DFT results

Q: What does r²SCAN give for Ba4CaInAl5 (P-6m2)?
A: The colour CIELAB (L*) is 76, the colour CIELAB (a*) is 1, the colour CIELAB (b*) is 4 and the colour CIELAB (C*) is 4.

Task: estimate the r²SCAN result for TaRh5Ga4 (P4/mmm).
Answer: colour CIELAB (L*) 76, colour CIELAB (a*) 0.00, colour CIELAB (b*) 3 and colour CIELAB (C*) 3

Task: estimate the r²SCAN result for HfNi2Sn2 (P4/nmm).
Answer: colour CIELAB (L*) 79, colour CIELAB (a*) -2, colour CIELAB (b*) 5 and colour CIELAB (C*) 5

Task: estimate the r²SCAN result for Mo2Ir2PtB5 (Imm2).
Answer: colour CIELAB (L*) 75, colour CIELAB (a*) 4, colour CIELAB (b*) -2 and colour CIELAB (C*) 5